Calculated properties

Task: estimate the DFT-PBEsol result for cubic Sr₁₁Ga₄Sn₃ (Fm-3m, No. 225).
Answer: shear modulus 18 GPa and E-modulus 44 GPa

Task: estimate the DFT-r2SCAN result for La3MgIn12 (P4/mmm).
Answer: shear modulus 26.2 GPa, E-modulus 67.2 GPa, negative ratio of transverse to axial strain 0.28, density 7.15 g/cm³, modulus of hydrostatic compression 51.8 GPa and A^U 0.42